Computed values

ordered Ba$_{0.5}$Sr$_{0.5}$ZrO$_3$ in P-6m2, #187; rigid-ion Morse (force field) (remark: doubtful: the cell and its end members may not have kept one structure); ΔH$_{mix}$ relative to BaZrO$_3$ (P63/mmc) and SrZrO$_3$ (P63/mmc) 2.361 meV per atom